First-principles data

According to GGA-PBEsol, cubic antiperovskite Ca3NSb has a unit-cell volume of 110.8 Å³ and a number of atoms in the cell of 5. According to r²SCAN, Ni4ScB (space group P6/mmm, No. 191) has a unit-cell volume (12 atoms) of 137.2 Å³ and a volume per atom of 11.43 Å³. At the PET-OMat-S (machine-learned potential) level, CoMnSi2 (space group P4/mmm, No. 123) shows a unit-cell volume of 42.92 Å³, a number of formula units Z of 1 and a volume per atom of 10.73 Å³. According to r²SCAN, Ni2Ir7 (space group P-31m, No. 162) has a unit-cell volume of 121.7 Å³ and a number of formula units Z of 1.